DFT results

With hybrid DFT (HSE06), we obtain for electrons as charge carriers in TbH2Br (R-3m, #166) a maximum power factor per unit relaxation time (PF/τ) at 300 K of 29 ×10¹⁰ W/(m K² s), a maximum power factor per unit relaxation time (PF/τ) at 600 K of 66 ×10¹⁰ W/(m K² s) and a maximum power factor per unit relaxation time (PF/τ) at 900 K of 91 ×10¹⁰ W/(m K² s).

With HSE06 with spin–orbit coupling, we obtain for hole transport in Ag2ZnSiO4 (I-4, #82) a maximum power factor per unit relaxation time (PF/τ) at 300 K of 27 ×10¹⁰ W/(m K² s), a maximum power factor per unit relaxation time (PF/τ) at 600 K of 37 ×10¹⁰ W/(m K² s) and a maximum power factor per unit relaxation time (PF/τ) at 900 K of 39 ×10¹⁰ W/(m K² s).

Calculations on electrons as charge carriers in C6H8BKN4 (Cmc21, #36) with HSE06 with spin–orbit coupling yield a maximum power factor per unit relaxation time (PF/τ) at 300 K of 6.0 ×10¹⁰ W/(m K² s), a maximum power factor per unit relaxation time (PF/τ) at 600 K of 13 ×10¹⁰ W/(m K² s) and a maximum power factor per unit relaxation time (PF/τ) at 900 K of 17 ×10¹⁰ W/(m K² s).

Calculations on electrons as charge carriers in CsCl-type caesium auride (Pm-3m, #221) with r²SCAN with spin–orbit coupling yield a maximum power factor per unit relaxation time (PF/τ) at 300 K of 7.6 ×10¹⁰ W/(m K² s), a maximum power factor per unit relaxation time (PF/τ) at 600 K of 23 ×10¹⁰ W/(m K² s) and a maximum power factor per unit relaxation time (PF/τ) at 900 K of 44 ×10¹⁰ W/(m K² s).

Calculations on holes in In3AsTeSe2 (Cm) with r²SCAN with spin–orbit coupling (remark: The undoped crystal's own electrons and holes change the coefficient by 10 μV/K or more up to 10¹⁹ per cm³ at 900 K, and the second set's often at heavier doping and lower temperature too. Those values hang on the gap, and on giving electrons and holes the same relaxation time. r2SCAN usually makes a gap too narrow. HSE06 gives these bands a gap of 1.10 eV) yield a maximum power factor per unit relaxation time (PF/τ) at 300 K of 12 ×10¹⁰ W/(m K² s), a maximum power factor per unit relaxation time (PF/τ) at 600 K of 20 ×10¹⁰ W/(m K² s) and a maximum power factor per unit relaxation time (PF/τ) at 900 K of 24 ×10¹⁰ W/(m K² s).

Calculations on hole transport in BaCu2Se2 (I4/mmm, #139) with HSE06 with spin–orbit coupling yield a maximum PF/τ at 300 K with a Seebeck coefficient of at least 100 μV/K in magnitude of 4.4 ×10¹⁰ W/(m K² s).

Calculations on electrons as charge carriers in LiH2C5O4 (P-1, #2) with HSE06 with spin–orbit coupling (remark: The electrons are so heavy that they may hop rather than move in bands, which the calculation assumes) yield a maximum power factor per unit relaxation time (PF/τ) at 300 K of 6.2 ×10¹⁰ W/(m K² s), a maximum power factor per unit relaxation time (PF/τ) at 600 K of 4.5 ×10¹⁰ W/(m K² s) and a maximum power factor per unit relaxation time (PF/τ) at 900 K of 3.2 ×10¹⁰ W/(m K² s).

Calculations on electrons in wurtzite BeTe (P63mc) with r²SCAN with spin–orbit coupling yield a maximum PF/τ at 300 K with a Seebeck coefficient of at least 100 μV/K in magnitude of 43 ×10¹⁰ W/(m K² s).